Calculated properties

Calculations on Ag1 F6 Ni1 Sc1 in P-31c, no. 163 with DFT-HSE06 yield an ε_∞ of 2.30, a refractive index (RI) of 1.52, a refractive index anisotropy (Δn) of 0.048, a reflectance R (hν < E_g) of 0.042 and an electronic part of the polarisability (α_el) of 9.21 Å³ per formula unit.
With DFT-r2SCAN, we obtain for Ho1 Ru1 Si1 in Pnma, no. 62 a real dielectric function ε_1(633 nm) of 4.3 and an imaginary dielectric function ε_2(633 nm) of 19.